With r2SCAN, we obtain for a self-trapped electron in Ni₃S₈Ta₂ (Pbam, No. 55) (remark: no self-trapped carrier was found) a trapping energy of 0.00 eV.
Calculations on a self-trapped hole in gamma-O₇Si₂Y₂ with r2SCAN yield a trapping energy of 0.80 eV, a level above valence band of 2.15 eV, a distortion energy of 1.35 eV and a hopping barrier of 0.39 eV.
Calculations on a self-trapped electron in ordered Mg₀.₅Cd₀.₅O (Cm, No. 8) with r2SCAN (remark: no self-trapped carrier was found) yield a trapping energy of 0.00 eV.
Calculations on a self-trapped hole in ordered Mg₀.₈Cd₀.₂S (I4̄m2, No. 119) with r2SCAN yield a trapping energy of 0.08 eV, a level above valence band of 0.54 eV and a distortion energy of 0.46 eV.
Calculations on a self-trapped electron in Ca₂Ge₃O₈ (C2/m, No. 12) with r2SCAN yield a trapping energy of 0.02 eV, a level below conduction band of 1.85 eV and a distortion energy of 1.83 eV.
Calculations on a self-trapped electron in Th3P4-type Hf₃N₄ with r2SCAN (remark: no self-trapped carrier was found) yield a trapping energy of 0.00 eV.
With r2SCAN, we obtain for a self-trapped hole in wurtzite AsGa (remark: no self-trapped carrier was found) a trapping energy of 0.00 eV.
With r2SCAN, we obtain for a self-trapped electron in O₈Sr₆Ti (Fm3̄m, No. 225) a trapping energy of 0.81 eV, a level below conduction band of 1.99 eV and a distortion energy of 1.18 eV.
Calculations on a self-trapped electron in ScWN3 (P21/m) with r2SCAN (remark: no self-trapped carrier was found) yield a trapping energy of 0.00 eV.
Calculations on a self-trapped electron in ordered In₀.₂₅Al₀.₇₅As (P4̄3m, No. 215) with r2SCAN (remark: no self-trapped carrier was found) yield a trapping energy of 0.00 eV.
With r2SCAN, we obtain for a self-trapped electron in MoN₂ (P6₃/mmc, No. 194) (remark: no self-trapped carrier was found) a trapping energy of 0.00 eV.
Calculations on a self-trapped electron in ordered Sc₀.₂₅Al₀.₇₅N (Cm, No. 8) with r2SCAN yield a trapping energy of 0.18 eV, a level below conduction band of 0.99 eV and a distortion energy of 0.81 eV.